Simulation summary

ScCuTl₂Cl₆ (R3, no. 146) / r2SCAN+rVV10 / density ρ 4.81 g/cc / energy of cohesion 3.72 eV atom⁻¹
BN (R3m, no. 160) / vdW-DF-cx / density ρ 3.47 g/cc / energy above the convex hull of competing phases 11 meV per atom [experimental value: BN (zincblende, F-43m): density 3.45 g/cm³ (experimental, not X-ray)]
BaU2Po6 (Immm) / PBE / density ρ 9.08 g/cc / energy of cohesion 3.76 eV atom⁻¹ / N(E_F) 0.74 per eV per atom
SnSr₃Te₄ (Fmm2, no. 42) / r2SCAN+rVV10 / density ρ 5.10 g/cc / energy of cohesion 3.99 eV atom⁻¹